r2SCAN+rVV10 gives ErMo(CN)₈·4H₂O in P4/nmm, #129 a hole eff. mass (ab plane) of 48 mₑ and a hole effective mass along c of 9.3 mₑ.
r2SCAN meta-GGA gives Na3Y(PO4)2 in C2/m an effective hole mass parallel to b of 2.2 mₑ and a hole effective mass along c of 4.1 mₑ.
r2SCAN meta-GGA predicts that Y2(CN2)3 in C2/m has a m$_h$ at 2° to the (001) plane normal of 0.81 mₑ, an effective hole mass parallel to b of 3.4 mₑ and a hole effective mass m$_h$* at 2° from [100] of 18 mₑ.
r2SCAN+rVV10 predicts that C14H10O2N2Cl2 in P-1 has a hole mass m$_h$ at 4° off the b-axis of 3.0 mₑ, a hole eff. mass (4° from bc-plane normal) of 3.9 mₑ and a m$_h$ at 3° to the (001) plane normal of 34 mₑ.
r2SCAN+rVV10 predicts that Rb2RuBrCl5 in I4mm has a hole eff. mass (ab plane) of 6.1 mₑ and a hole effective mass along c of 3.1 mₑ.
r2SCAN+U gives MnTe6O13 in R-3 a hole effective mass along c of 21 mₑ.
r2SCAN+U gives monoclinic F$_5$SrW in C2/c an effective hole mass parallel to b of 40 mₑ.
r2SCAN+U predicts that monoclinic F$_5$MoZn in P2$_1$/c has a hole effective mass along c of 4.1 mₑ and an effective hole mass parallel to b of 47 mₑ.
r2SCAN meta-GGA gives orthorhombic yttrium borate in Ama2 a hole effective mass along the a axis of 0.89 mₑ, an effective hole mass parallel to b of 3.9 mₑ and a hole effective mass along c of 8.7 mₑ.
r2SCAN meta-GGA gives monoclinic MgRh$_3$Sb$_3$V$_2$ in Cc a valence-band hole effective mass at an angle of 6° to c of 1.3 mₑ, a hole eff. mass (6° from bc-plane normal) of 6.5 mₑ and an effective hole mass parallel to b of 10 mₑ.
r2SCAN+U predicts that triclinic O$_{18}$Ti$_{11}$ in P1 has a hole mass 10° off [011] of 7.5 mₑ, a hole mass 7° off [01$\bar{1}$] of 15 mₑ and a hole eff. mass (9° from bc-plane normal) of 41 mₑ.
r2SCAN meta-GGA gives monoclinic magnesium metavanadate in C2/m an effective hole mass parallel to b of 3.7 mₑ, a m$_h$ at 15° to the (001) plane normal of 4.6 mₑ and a hole effective mass m$_h$* at 15° from [100] of 7.7 mₑ.
r2SCAN+rVV10 predicts that monoclinic Nb$_2$O$_7$SrTl$_2$ in C2/m has a hole effective mass along the a axis of 0.89 mₑ, an effective hole mass parallel to b of 1.2 mₑ and an effective mass of holes along c* of 1.2 mₑ.
r2SCAN+rVV10 gives monoclinic zinc azide in P2$_1$/c a hole effective mass m$_h$* at 8° from [100] of 1.7 mₑ, a m$_h$ at 8° to the (001) plane normal of 11 mₑ and an effective hole mass parallel to b of 20 mₑ.
r2SCAN+U predicts that rhombohedral Bi$_2$FeO$_6$Y in R3 has a hole eff. mass (ab plane) of 2.5 mₑ and a hole effective mass along c of 7.8 mₑ.
r2SCAN+rVV10 predicts that monoclinic germanium dibromide in P2$_1$/c has a hole effective mass along c of 1.5 mₑ, an effective hole mass parallel to b of 2.3 mₑ and a m$_h$* normal to the bc plane of 15 mₑ.